Calculated properties

[r2SCAN+rVV10] monoclinic Ag1 Au1 Br4 in C2/c: conventional cell volume = 646.3 Å³, number of atoms in the cell = 24, volume per atom = 26.93 Å³